Simulation summary

When Eu2CuO4 in I4/mmm is calculated with r²SCAN+U, the NN Cu–O separation is 1.95 Å and the NN Eu–O separation is 2.29 Å. We ran DFT-r2SCAN on LaNiN in #131 and found that its NN Ni–N separation is 1.85 Å and its NN La–N separation is 2.59 Å. When Na₁₄Cd₂O₉ in #147 is calculated with DFT-r2SCAN, the NN Cd–O separation is 2.20 Å and the NN Na–O separation is 2.27 Å. When PdPt₄Au₂ in #65 is calculated with DFT-r2SCAN, the NN Pd–Pt separation is 2.76 Å, the NN Au–Au separation is 2.78 Å and the NN Pt–Pt separation is 2.78 Å.